Calculated properties

crystal  symmetry  theory  result
cesium lithium tungstate  I-4  r2SCAN  density 4.46 g/cm³; energy above competing phases -25 meV/atom; cohesive energy 5.51 eV/atom
Ni6BP2  I4/mmm  r2SCAN  density 7.18 g/cm³; energy above competing phases 62 meV/atom; cohesive energy 4.95 eV/atom; states at Fermi level 0.59 per eV per atom